Simulation summary

HSE06+D3 run on LiYI4 [P-1] finished: unit cell volume = 922.3 Å³, number of atoms in the cell = 24
r²SCAN+D4 run on Cu3Ga3Se4Br4 [I222] finished: unit-cell volume (Z = 2) = 682.4 Å³
r²SCAN+D4 run on La2LiCuSi2 [P-6m2] finished: cell volume V (6 atoms) = 132.3 Å³
SevenNet-l3i5 (machine-learned potential) run on LaYO2Se [I4mm] finished: unit cell volume = 195.2 Å³, number of formula units Z = 2, volume per atom = 19.52 Å³
r²SCAN+SOC run on Ta2V3 [Fmmm] finished: volume of the conventional unit cell (Z = 4) = 305.1 Å³
r²SCAN+rVV10 run on rubidium sulphide (Rb2S) [P42/mnm] finished: conventional cell volume (Z = 2) = 277.9 Å³, volume per atom = 46.31 Å³
r2SCAN run on LaMg2Si2 [P4/mmm] finished: cell volume (5 atoms) = 108.6 Å³
PBEsol run on Au2InBS4 [I-4] finished: unit cell volume = 311.3 Å³, number of formula units Z = 2, volume per atom = 19.46 Å³